Computed values

We ran r2SCAN meta-GGA on La5FeZn2 [Pbam, #55] and found that its mean net atomic charge of La from Bader analysis is 0.87 e, its mean net atomic charge of Fe from Bader analysis is -1.61 e and its mean net atomic charge of Zn from Bader analysis is -1.37 e.

When Cs2InCrI3Cl3 [Fmm2, #42] is calculated with DFT-LDA, the theoretical band gap is 0.9 eV.

We ran r2SCAN meta-GGA on Bi14O16(SeO4)5 [C2] and found that its dE_g/dP is -18.5 meV/GPa, its theoretical change in band gap per unit volumetric strain is 1.40 eV, its theoretical rate of change of the minimum vertical gap with the natural logarithm of volume is 1.39 eV and its modulus of hydrostatic compression is 75.8 GPa.

When an O self-interstitial in Cd5OS4 [I-4m2, #119] (in the growth that favours it most) is calculated with r2SCAN with HSE06 band edges, the charge-state -1 formation energy (EF at the VB maximum) is 3.78 eV and the charge-state -2 formation energy (EF at the VB maximum) is 5.68 eV.

We ran r2SCAN+rVV10 on an AlInAs2(100) [P-4m2] [zincblende (110)]/strontium selenide (100) [Fm-3m] junction and found that its work of separation is 0.38 J m-2, its shortest film–substrate distance is 2.79 angstrom and its dipole-induced potential shift at the interface is 1.11 eV.

We ran r2SCAN+rVV10 on C14H8N2O8 [P-1, #2] and found that its hull distance is 184 meV atom⁻¹, its crystal binding energy relative to isolated atoms is 5.48 eV per atom and its calculated density is 1.78 g cm⁻³.

We ran PET-OMAD-S+D3(BJ) (machine-learned potential) on SiBiS3 [P-31m] and found that its elastic constant C44 is 9.49 GPa and its Poisson's ratio (Voigt–Reuss–Hill average) is 0.310.

When LaZnIn5 [P4/mmm, #123] is calculated with r2SCAN meta-GGA, the unscreened plasma frequency is 5.58 eV, the Fermi velocity vF (rms) is 9.15 ×10⁵ m/s, the product of resistivity and mean free path is 15.6 ×10⁻¹⁶ Ω m², the minimum unscreened plasma frequency is 5.41 eV, the maximum Drude plasma frequency is 5.66 eV and the ρλ product along the best axis is 14.9 ×10⁻¹⁶ Ω m².

We ran r2SCAN+rVV10 on Be18Zr19Te18 [Amm2] (no spin) and found that its calculated density is 5.86 g cm⁻³, its crystal binding energy relative to isolated atoms is 4.86 eV per atom and its N(EF) is 0.31 per eV per atom.

We ran r2SCAN+U+rVV10 on MoF5 [Pbcm, #57] and found that its hull distance is 9 meV atom⁻¹ and its calculated density is 3.64 g cm⁻³. In the lab, MoF5 (monoclinic, C2/m) shows a density of 3.44 g/cm³.

When ZnGeN2 [R-3m, #166] is calculated with GGA-PBEsol, the lowest optical phonon frequency at Γ (imaginary shown as negative) is 91.39 cm^-1.

We ran r2SCAN meta-GGA on Ni2RhPt6 [C2/m, #12] and found that its unscreened plasma frequency is 5.95 eV, its Fermi velocity vF (rms) is 5.34 ×10⁵ m/s, its product of resistivity and mean free path is 7.99 ×10⁻¹⁶ Ω m², its minimum unscreened plasma frequency is 3.52 eV, its maximum Drude plasma frequency is 7.38 eV and its ρλ product along the best axis is 5.23 ×10⁻¹⁶ Ω m².

We ran r2SCAN + SOC on Ta5VSn2 [P-4m2, #115] and found that its magnetocrystalline anisotropy constant is -1.51 MJ/m³ and its magnetic anisotropy energy (MAE) is -1.4 meV per magnetic atom.

We ran r2SCAN meta-GGA on hexagonal La2O3 [P-3m1, #164] and found that its Fröhlich coupling constant α for electrons is 3.38, its polaron binding energy for electrons is 219 meV and its average ħω_LO is 62 meV.

We ran r2SCAN+rVV10 on Sr3B2Se6 [C2/c, #15] (at 300 K) and found that its 50% thermal conductivity accumulation frequency is 38 cm^-1 and its 90% thermal conductivity accumulation frequency is 83 cm^-1.

When P4/nmm PrSF(001) on I4/mcm SrS2(112) is calculated with r2SCAN+rVV10 with HSE06 band edges (remark: 4f levels left out), the VBO (PrSF relative to SrS2) is -1.85 eV and the CBO (PrSF relative to SrS2) is -2.14 eV.

We ran r2SCAN+D4 on Ba2MgSeO6 [Fm-3m, #225] and found that its lowest optical phonon frequency at Γ (imaginary shown as negative) is 140.5 cm^-1, its average high-frequency dielectric constant is 4.030, its polarization-averaged long-wavelength refractive index is 2.008 and its birefringence (ne − no) is 0.000.

We ran r2SCAN meta-GGA on the neutral P vacancy in AgZnPO4 [P2_1/c, #14] (P-rich) and found that its unrelaxed formation energy E_f is 15.84 eV and its net moment change is 1 Bohr magnetons.

We ran r2SCAN meta-GGA on SrCaCuGeSi2 [Fmmm, #69] and found that its reflectance at 450 nm is 46 %, its reflectance at 550 nm is 42 %, its reflectance at 633 nm is 40 % and its reflectance at 650 nm is 40 %.

When Fe11Ge5 [P4/mmm, #123] is calculated with r2SCAN meta-GGA (remark: metallic, and in good metals electrons carry most of the heat), the Pugh ratio (K/G) is 3.75, the vl is 5.05 km/s, the transverse speed of sound is 2.24 km/s, the mean sound speed is 2.53 km/s, the Debye temperature (ΘD) is 324 K and the minimal lattice thermal conductivity (k_min) is 0.98 W m⁻¹ K⁻¹.

We ran Stillinger-Weber (force field) on CdHg6Se7 [R3m, #160] and found that its arithmetic mean of the Voigt and Reuss shear moduli is 20.32 GPa, its Hill-averaged Young's modulus is 53.92 GPa, its elastic constant C11 is 81.62 GPa, its elastic constant C12 is 38.38 GPa, its elastic constant C13 is 35.64 GPa and its elastic constant C33 is 84.42 GPa.

When a Cd dopant on a Cu site in LuCu2O4 [I4_1/a, #88] (1 in 8) is calculated with GGA-PBEsol, the substitution energy is -0.1 eV.

We ran r2SCAN with HSE06 band edges on C on O's site in AuSbO3 [C2/m] (site 8j at 0.13 0.19 0.33, in equilibrium with the phases into which the crystal would decompose) (remark: further charges may be stable; The perfect crystal gains by a distortion that a defect or a carrier set off in another calculation, so it is probably unstable at 0 K, and these numbers are for the undistorted form) and found that its charge-state 0 formation energy (EF at the VB maximum) is 8.71 eV and its charge-state -1 formation energy (EF at the VB maximum) is 8.87 eV.

When MgLi2SnSe4 [I-4, #82] is calculated with GGA-PBEsol, the Debye temperature ΘD from the average sound velocity is 200.1 K.

When Ca2VO4 [I-42d] is calculated with r2SCAN+U, the F_vib including zero-point energy at 50 K is 64 meV atom⁻¹, the F_vib including zero-point energy at 100 K is 62 meV atom⁻¹, the F_vib including zero-point energy at 200 K is 53 meV atom⁻¹, the F_vib including zero-point energy at 298 K is 36 meV atom⁻¹, the F_vib including zero-point energy at 600 K is -52 meV atom⁻¹ and the F_vib including zero-point energy at 1000 K is -225 meV atom⁻¹.

We ran r2SCAN+rVV10 on a single silicon impurity atom in InBi [P4/nmm, #129] (remark: it replaces In) and found that its ΔH_sol at saturation is 1.00 eV and its solute relaxation volume is -2.4 Å³ per solute atom.

When the Ca vacancy in SrCa3Te4 [Cmmm, #65] (site 4f at 0.25 0.25 0.5, in the growth that favours it most) is calculated with r2SCAN+rVV10 with HSE06 band edges, the E_form (EF at midgap) is 0.66 eV.

When Hf4GeN2 [Cmcm, #63] is calculated with r2SCAN meta-GGA, the unscreened Drude plasma frequency ħω_p is 3.15 eV, the lowest of the three principal unscreened plasma energies is 2.55 eV, the lowest plasmon excitation energy is 19.09 eV, the solar energy absorption of an opaque layer is 45 %, the visible transmittance T_vis at a film thickness of 10 nm is 27 % and the bandwidth of hyperbolic dispersion is 0.00 eV.

We ran r2SCAN+U shifted to the HSE06 gap on FeV2O6 [P21/c] and found that its theoretical absorption onset relative to the band gap is 0.05 eV, its photon energy at which the direct absorption coefficient reaches 10 μm⁻¹ is 2.39 eV, its coefficient of direct absorption for 589 nm light is 0.00 per μm and its ideal PCE at 0.5 μm absorber thickness (direct transitions only) is 16.2 %.

When CaRuSi3 [I4mm, #107] is calculated with r2SCAN meta-GGA, the interband imaginary permittivity ε″ at 0.5 eV is 93, the interband imaginary permittivity ε″ at 0.75 eV is 69, the interband imaginary permittivity ε″ at 1 eV is 37, the interband imaginary permittivity ε″ at 1.25 eV is 26, the interband imaginary permittivity ε″ at 1.5 eV is 26 and the interband imaginary permittivity ε″ at 2 eV is 17.

We ran B3LYP on LiYPtSn [F-43m] and found that its theoretical band gap is 1.5 eV.

We ran r2SCAN meta-GGA on Hf2ZrNi4As4 [Pm, #6] (at 300 K) (remark: metallic, and in good metals electrons carry most of the heat; the lattice part leaves out scattering by electrons, so may be too high) and found that its κ_lat is 4.2 W m⁻¹ K⁻¹, its κL (isotopically pure) is 4.3 W m⁻¹ K⁻¹, its lattice thermal conductivity at a crystallite size of 100 nm is 2.8 W m⁻¹ K⁻¹, its lattice thermal diffusivity is 1.7 mm²/s, its CV is 2.44 MJ/(m³ K) and its Cv-weighted anharmonic phonon linewidth as % of frequency is 1.2.